Simulation summary

Compound, Space group, Case, Theory, Remark, Result
Ta2ZrC3, P-3m1, -, DFT (LDA), -, density of states within about 0.2 eV of the Fermi level 0.289 states/eV per atom
Hf4N3, I4/mmm, "uniaxial ε_[001] = +1.5%, ε_⊥ = 0", DFT-PBEsol, -, "density of states within about 0.2 eV of the Fermi level 0.422 states/eV per atom; energy relative to the unstrained cell 3.365 meV/atom; uniaxial stress, positive in tension 6.024 GPa"
B2 RuAl, Pm-3m, at 10 GPa, WC, -, density of states within about 0.2 eV of the Fermi level 0.750 states/eV per atom; mean Fermi velocity 5.823 10⁵ m/s
HfRuN, P3m1, -, PW91, -, density of states within about 0.2 eV of the Fermi level 0.709 states/eV per atom; mean Fermi velocity 3.512 10⁵ m/s
rhombohedral elemental antimony, R-3m, under biaxial strain of +1% in the (0001) plane, DFT (r2SCAN), "doubtful: the k-mesh, or the interpolation on it, may be too coarse", density of states within about 0.2 eV of the Fermi level 0.062 states/eV per atom
WSiC2, P63mc, -, LAK, -, density of states within about 0.2 eV of the Fermi level 0.322 states/eV per atom
Hf2Pd, I4/mmm, -0.5% biaxial strain in the (001) plane, DFT (r2SCAN), -, "density of states within about 0.2 eV of the Fermi level 0.602 states/eV per atom; mean Fermi velocity 4.843 10⁵ m/s; Drude plasma energy (mean over directions) 4.774 eV; Drude plasma energy (in the basal plane) 4.835 eV; Drude plasma energy (along c) 4.651 eV; resistivity times mean free path, ρλ (mean over directions) 12.06 10⁻¹⁶ Ω m²"
TaW2, I4/mmm, -, DFT-PBE, -, density of states within about 0.2 eV of the Fermi level 0.410 states/eV per atom; mean Fermi velocity 7.697 10⁵ m/s
C15 Al2Ca, -, -, DFT-PBEsol, -, density of states within about 0.2 eV of the Fermi level 0.475 states/eV per atom
MAX-phase Ti2CGe, -, -, RPBE, doubtful, density of states within about 0.2 eV of the Fermi level 0.425 states/eV per atom
tetragonal diplatinum silicide, -, under biaxial strain of -1% in the (001) plane, DFT-PBE, -, "density of states within about 0.2 eV of the Fermi level 0.238 states/eV per atom; mean Fermi velocity 11.02 10⁵ m/s; energy relative to the unstrained cell 3.278 meV/atom; mean in-plane stress, positive in tension -3.505 GPa"
hexagonal vanadium disilicide, -, -, PW91, -, density of states within about 0.2 eV of the Fermi level 0.580 states/eV per atom
Al2Cu, P2/m, -, DFT (LDA), -, density of states within about 0.2 eV of the Fermi level 0.280 states/eV per atom
half-Heusler PtMgSb, F-43m, -, DFT (LDA), -, density of states within about 0.2 eV of the Fermi level 0.406 states/eV per atom; mean Fermi velocity 8.134 10⁵ m/s
RhRu, P-3m1, -, DFT (r2SCAN), -, density of states within about 0.2 eV of the Fermi level 0.966 states/eV per atom; mean Fermi velocity 4.804 10⁵ m/s
Hf2CN, P-6m2, -, DFT-PBEsol, -, density of states within about 0.2 eV of the Fermi level 0.220 states/eV per atom
B2 YRh, -, -, DFT-PBE, doubtful, density of states within about 0.2 eV of the Fermi level 0.522 states/eV per atom; mean Fermi velocity 4.924 10⁵ m/s
TaTiGe2, P4/mmm, -, DFT-PBE, -, density of states within about 0.2 eV of the Fermi level 0.771 states/eV per atom
MoNb2CN2, P-6m2, -, PBEsol+SOC, -, density of states within about 0.2 eV of the Fermi level 0.310 states/eV per atom
TaTiN2, P-3m1, -, AM05, -, density of states within about 0.2 eV of the Fermi level 0.537 states/eV per atom; mean Fermi velocity 3.581 10⁵ m/s
Al3Cu2Ni, P4/mmm, -, DFT (r2SCAN), -, density of states within about 0.2 eV of the Fermi level 0.195 states/eV per atom
Si2GeC, Cm, "(010) surface, 8.6 Å film", optB88-vdW, -, density of states within about 0.2 eV of the Fermi level 0.142 states/eV per atom
SrZn2Sb2, P-3m1, "+4.5% biaxial strain in the (0001) plane, other dimensions held", DFT (r2SCAN), doubtful, density of states within about 0.2 eV of the Fermi level 0.045 states/eV per atom
SnCd3Te4, P4/mmm, -, PBE+SOC, -, density of states within about 0.2 eV of the Fermi level 0.288 states/eV per atom
Zn3NSb, Pm-3m, -, DFT (LDA), -, density of states within about 0.2 eV of the Fermi level 0.259 states/eV per atom
Zn2CaSb2, P-3m1, -, WC, -, density of states within about 0.2 eV of the Fermi level 0.042 states/eV per atom
GaLi, Fd-3m, -, DFT (r2SCAN), doubtful, density of states within about 0.2 eV of the Fermi level 0.080 states/eV per atom
Ru3Ta, Pm-3m, -, DFT (r2SCAN), -, density of states within about 0.2 eV of the Fermi level 1.073 states/eV per atom; mean Fermi velocity 4.924 10⁵ m/s
Ge2Sn, I41/amd, -, DFT (r2SCAN), -, density of states within about 0.2 eV of the Fermi level 0.042 states/eV per atom
CaAuAs, F-43m, -, WC, -, density of states within about 0.2 eV of the Fermi level 0.061 states/eV per atom
nickel monoselenide, P63/mmc, using the NiS cell parameters, vdW-DF2, -, density of states within about 0.2 eV of the Fermi level 0.634 states/eV per atom; mean Fermi velocity 3.709 10⁵ m/s; largest spin moment on one atom 0.000 μB
In4AuPt (11-20) surface, R-3m, d_slab = 9.3 Å, DFT (r2SCAN), doubtful, density of states within about 0.2 eV of the Fermi level 0.485 states/eV per atom